CaHf2N4Zr [Imma]
functional: r²SCAN
nearest-neighbour Hf–N distance: 2.22 Å
nearest-neighbour Zr–N distance: 2.33 Å
nearest-neighbour Ca–N distance: 2.37 Å

CsCu3S4Ti [P21/m]
functional: r²SCAN
electron m* (∥ a): 2.4 m0
electron mass parallel to the b-axis: 3.8 m0
electron effective mass perpendicular to the ab plane: 21 m0

RbPuGe2Cl8 [P-1]
functional: r2SCAN+rVV10
E_form: -1.6 eV/atom

C2F2O4Xe [C2/m], P = 6 GPa
functional: rVV10
average electron effective mass: 1.70 m0

Ag2AsBaSb [P4/nmm]
functional: r2SCAN+rVV10
⟨q_Bader⟩(Ba): 1.32 e
⟨q_Bader⟩(Ag): -0.14 e
⟨q_Bader⟩(Sb): -0.54 e
⟨q_Bader⟩(As): -0.50 e

AsGa4PSb2 [P3m1]
functional: PET-OMat-S (machine-learned potential)
bulk modulus B_0: 52 GPa

Bi2Se2IBr [Pm], +2.4% uniaxial strain along [001]
functional: rVV10
lowest zone-center optical phonon frequency (negative if imaginary): 37.11 cm^-1

Cs2O2Zn [P21/c]
functional: r²SCAN
elastic constant C11: 45.1 GPa
elastic constant C12: 22.1 GPa
elastic constant C13: 25.4 GPa
elastic constant C22: 45.6 GPa
elastic constant C23: 24.6 GPa
elastic constant C33: 42.0 GPa

Ag3Zn2F8 [C2/m]
functional: r²SCAN
magnetization: 0.062 T

IrLa2Rh [P21/m]
functional: r²SCAN
Fermi-level density of states g(E_F) in the presence of SOC: 0.32 per eV per atom
cohesive energy per atom with spin-orbit coupling (SOC): 5.58 eV/atom

O8P2W [Pnma], valence-band holes
functional: r2SCAN + spin-orbit coupling
remark: The holes are so heavy that they may hop rather than move in bands, which the calculation assumes
Seebeck coefficient (1e+18 cm⁻³ doping, 900 K): 796 μV/K
Seebeck coefficient (1e+19 cm⁻³ doping, 900 K): 598 μV/K
Seebeck coefficient (1e+20 cm⁻³ doping, 900 K): 400 μV/K
Seebeck coefficient (1e+21 cm⁻³ doping, 900 K): 201 μV/K

Ba2F2Te [I4/mmm], 600 K
functional: r2SCAN+rVV10
median phonon mean free path for heat conduction: 9.3 nm
median v_g (heat carriers): 1.8 km/s
median lifetime of heat-carrying phonons: 4.9 ps